Computed values

Mg3HfPt4 in Pmma by r2SCAN → magnetic moment 0.00 μB per atom
GeBr4 in I-43m by r²SCAN+rVV10 → magnetic moment 0.00 μB per atom
Sc3Co2Zn in P4/mmm by HISS → magnetic moment 0.12 μB per atom
Sc7Co8Sn7 in R3 by r2SCAN → magnetic moment 0.00 μB per atom
Cu3GeO4 in I-42m by r²SCAN+U → magnetic moment 0.12 μB per atom
NaTi2O4 in Pnma by r²SCAN+U → magnetic moment 0.14 μB per atom
ZnGaAlO4 in Cmcm by r2SCAN → magnetic moment 0.00 μB per atom
spinel CdCr2Se4 in Fd-3m by PBE0 → magnetic moment 0.86 μB per atom; vs measured: saturation moment per atom = 0.857 μB (extrapolated to 0 K)
MgMnRu2 in R-3m, +3% biaxial strain in the (0001) plane, other dimensions held by BEEF-vdW → magnetic moment 0.00 μB per atom
PuPS4 in P-1 by r²SCAN+rVV10 → magnetic moment 0.83 μB per atom
VSbO4Se in P4/nmm by r²SCAN+U+rVV10 (remark: the magnetic order is undecided) → magnetic moment 0.01 μB per atom
TlAg2SnBr8 in P-1 by r²SCAN+rVV10 → magnetic moment 0.00 μB per atom
HfTa2Mn3 in I4/mmm, I4/mmm order with 67% unlike pairs by r2SCAN (remark: doubtful: the cells may be in different spin or electronic states, so their differences needn't come from the stated change) → magnetic moment 0.07 μB per atom
BaCoSn in P4/nmm by r²SCAN+rVV10 → magnetic moment 0.00 μB per atom
Zr2CoCuZn in P21/m by r2SCAN → magnetic moment 0.00 μB per atom
YTaFe2 in P4/mmm by r2SCAN → magnetic moment 0.92 μB per atom
GdZr6WO16 in I-4m2 by r2SCAN (remark: the magnetic order is undecided) → magnetic moment 0.33 μB per atom
MgTi2Rh5B2 in P4/mbm by r2SCAN → magnetic moment 0.00 μB per atom
LiYH4 in I41/a by r2SCAN → magnetic moment 0.00 μB per atom
LiCd3Co4Mn8S16 in P-4m2 by r2SCAN → magnetic moment 0.84 μB per atom
ScMn3Pd12 in P4/mmm by PBEsol → magnetic moment 0.83 μB per atom
Al2GeSe in I-42d by HSE06 → magnetic moment 0.00 μB per atom
Mn2Fe3Al4 in P-3m1 by r2SCAN → magnetic moment 1.50 μB per atom
ordered ZnTe0.5Se0.5 in P-4m2 by HSE06+D3 → magnetic moment 0.00 μB per atom
Sc2MgIr2Sb2 in R-3m by r2SCAN → magnetic moment 0.00 μB per atom
L10 Ni2FeGa in I4/mmm by r2SCAN → magnetic moment 1.04 μB per atom; vs measured: Ni2FeGa (orthorhombic martensite): saturation moment per atom = 0.792 μB (5 K)
Cs2WOF5 in I4mm by r²SCAN+U → magnetic moment 0.11 μB per atom
TiGaO3 in R3c by PBEsol → magnetic moment 0.20 μB per atom
Mn2VO6 in P42/mnm by r²SCAN+U → magnetic moment 0.78 μB per atom
YVCo3 in I-4m2 by r2SCAN (remark: the magnetic order is undecided) → magnetic moment 0.46 μB per atom
pyroxene CaCoGe2O6 by r²SCAN+U → magnetic moment 0.00 μB per atom
rock-salt calcium polonide by HSE06+D3 → magnetic moment 0.00 μB per atom